According to r2SCAN+U, KAgCrO4 in Imma has a cell volume V of 438.5 Å³, a number of atoms in the cell of 28 and a volume per atom of 15.66 Å³.

At the PET-OMAD-S (machine-learned potential) level, Cr3Si-type Ti3Pt shows a volume of the conventional unit cell (8 atoms) of 123.5 Å³ and a volume per atom of 15.43 Å³.

At the r²SCAN level, Ba2SrCaS4 in P-1 shows a cell volume of 469.8 Å³ and a number of atoms in the cell of 16.

At the r²SCAN level, Y3Al in Cmcm shows a volume of the conventional unit cell of 467.0 Å³, a number of atoms in the cell of 16 and a volume per atom of 29.19 Å³.

At the vdW-DF2 level, C4H4N6S2 in C2/c shows a unit cell volume of 778.0 Å³, a number of atoms in the cell of 64 and a volume per atom of 12.16 Å³.

At the r2SCAN+rVV10 level, InHf3S6 in R-3m shows a unit cell volume (hexagonal axes) of 692.4 Å³, a number of formula units Z of 3 and a volume per atom of 23.08 Å³.

At the r2SCAN+rVV10 level, LiZn3Ga in Cmcm shows a unit cell volume (20 atoms) of 296.4 Å³ and a volume per atom of 14.82 Å³.

At the r²SCAN level, YFe4Si in Cmmm shows a cell volume V of 175.0 Å³ and a number of formula units Z of 2.